Task: estimate the r2SCAN meta-GGA result for CaCoPt4AuSn (Pmmn, no. 59).
Answer: net magnetic moment 0.00 μB/formula unit

Task: estimate the TM result for VCo (Pm-3m, no. 221).
Answer: total magnetic moment per formula unit 1.92 Bohr magnetons

Task: estimate the r2SCAN+rVV10 result for Bi2MnSe4 (C2/m).
Answer: magnetic moment 0.00 μB per formula unit

Q: What does r2SCAN meta-GGA give for Co2Au2CuSb (P-6m2, no. 187) (remark: another spin order may be lower)?
A: The magnetic moment is 2.98 μB/formula unit.

Task: estimate the HSE06 hybrid DFT result for Be2GeS4 (I-4, no. 82).
Answer: net magnetic moment 0.00 μB per formula unit

Q: What does DFT-LDA give for MnNi5 (Cmmm, no. 65)?
A: The net moment per formula unit is 5.39 μB.

Task: estimate the DFT (PBE) result for MoMn2Ni (R-3m, no. 166) (remark: another spin order may be lower).
Answer: magnetic moment 2.27 μB/formula unit

Task: estimate the r2SCAN meta-GGA result for BaPd3Al2 (P6/mmm).
Answer: total magnetization 0.00 μB per formula unit

Q: What does r2SCAN+U give for Cr2ThO4 (I41/a)?
A: The net moment per formula unit is 0.00 μB.

Task: estimate the r2SCAN meta-GGA result for HfTi7N8 (Fm-3m, no. 225).
Answer: total magnetization 0.00 μB per formula unit

Task: estimate the r2SCAN meta-GGA result for YbGa (Cmcm, no. 63).
Answer: net moment per formula unit 0.00 μB

Q: What does r2SCAN+rVV10 give for tetragonal Heusler Rh2FeSn?
A: The total magnetization is 4.1 μB per formula unit.

Q: What does r2SCAN meta-GGA give for Sc3GeS2 (P6322, no. 182)?
A: The magnetic moment is 0.00 μB/formula unit.

Q: What does r2SCAN meta-GGA give for NbFeSe2 (P21/c, no. 14) (remark: other calculations of this phase find no net moment)?
A: The net magnetic moment is 1.99 μB/formula unit.

Task: estimate the DFT (PBE) result for ThCr2Si2 (I4/mmm, no. 139).
Answer: magnetic moment 0.00 μB per formula unit

Task: estimate the r2SCAN meta-GGA result for ThCo2Sn2 (P4/nmm, no. 129).
Answer: total spin moment 0.00 μB/formula unit

Task: estimate the DFT (PBEsol) result for RbTh2(AsO4)3 (C2/c).
Answer: magnetic moment 0.00 μB per formula unit

Task: estimate the r2SCAN meta-GGA result for CaFe2Si2 (I4/mmm, no. 139).
Answer: magnetic moment per formula unit 0.00 μB

Task: estimate the r2SCAN meta-GGA result for SrWN3 (C2/c, no. 15).
Answer: net moment per formula unit 0.00 μB

Task: estimate the r2SCAN meta-GGA result for Ni2MnSi (Fm-3m).
Answer: total spin moment per formula unit 4.29 μB

Q: What does r2SCAN+rVV10 give for Cs2AgFeBr6 (Fm-3m, no. 225)?
A: The net moment is 0.00 μB/formula unit.

Q: What does DFT (PBEsol) give for CaFe2Ni3 (P6/mmm)?
A: The total magnetic moment is 7.00 μB per formula unit.

Task: estimate the HSE06+D3 result for YGa (Cmcm, no. 63).
Answer: magnetic moment 0.2 μB/formula unit

Task: estimate the r2SCAN meta-GGA result for Ba2UCoO6 (Fm-3m) (remark: other calculations of this phase find no net moment).
Answer: magnetic moment 3.0 μB/formula unit